Simulation summary

Sr2MgMoN4 in Pmmn was studied in r2SCAN, where its mh* along a equals 1.4 m_e, its effective hole mass parallel to b equals 2.8 m_e and its c-axis hole mass mh,c equals 3.8 m_e. LiTlS in P4/nmm was studied in r2SCAN+rVV10, where its valence-band hole effective mass within the ab plane equals 0.67 m_e and its c-axis hole mass mh,c equals 1.2 m_e. Within r2SCAN+rVV10, PbPtBr6 in C2/c is found to have a mh* at 4° from [10−1] of 3.5 m_e, an effective hole mass parallel to b of 5.5 m_e and a m*h (∥ [101]) of 7.5 m_e. Within r2SCAN+rVV10, K2NbBr4Cl2 in C2/m is found to have an effective hole mass parallel to b of 10 m_e and a hole effective mass mh* at 7° from [001] of 25 m_e. Ni2V2O7 in P21/c was studied in r2SCAN+U, where its mh* (3° from a) equals 3.8 m_e, its effective hole mass parallel to b equals 7.8 m_e and its hole effective mass at 3° from the c* axis equals 25 m_e. Cs6OS2 in P21/c was studied in r2SCAN+rVV10, where its mh* (11° from a) equals 2.8 m_e, its hole effective mass at 11° from the c* axis equals 4.1 m_e and its effective hole mass parallel to b equals 4.6 m_e. Within r2SCAN+rVV10, C11H13BrN2O in P21 is found to have a m* of holes at 25° from the normal to (100) of 12 m_e and an effective hole mass parallel to b of 31 m_e. Within r2SCAN+U, Cs3WF6 in P4/mnc is found to have a valence-band hole effective mass within the ab plane of 30 m_e. AgPdCl4 in P-1 was studied in r2SCAN+rVV10, where its mh* (6° from a) equals 2.6 m_e, its mh* at 9° from [1−1−1] equals 6.0 m_e and its mh* at 2° from [01−1] equals 23 m_e. Cs4CdBi2 in R-3m was studied in r2SCAN+rVV10, where its valence-band hole effective mass within the ab plane equals 1.5 m_e and its c-axis hole mass mh,c equals 1.7 m_e. Within r2SCAN+U, CuCrW2O8 in C2/c is found to have a mh* (8° from a) of 3.6 m_e, a hole effective mass at 8° from the c* axis of 6.4 m_e and an effective hole mass parallel to b of 9.9 m_e. Within r2SCAN, Pr3GeO5(PO4) in P21/c is found to have a mh* at 12° from [10−1] of 7.2 m_e, a mh* at 8° from [101] of 9.1 m_e and an effective hole mass parallel to b of 18 m_e.